Simulation summary

| Formula | Space group | Case | Theory | Valence band maximum below the vacuum level [eV] |
|---|---|---|---|---|
| InNb$_{3}$O$_{9}$(010) surface | P2$_{1}$/c | - | r2SCAN+rVV10 | 7.31 |
| double perovskite LiLa$_{2}$IrO$_{6}$(011) surface | - | half a layer of Li termination above O, from the bulk band edges | r2SCAN | 3.86 |
| Na3GaF6 | P21/c | (010) surface, ending in F over F, from the bulk band edges | r2SCAN | 9.43 |
| Mn$_{2}$TiS$_{6}$(0001) surface | P-3m1 | S termination above Ti, from the bulk band edges | r2SCAN+rVV10 | 6.01 |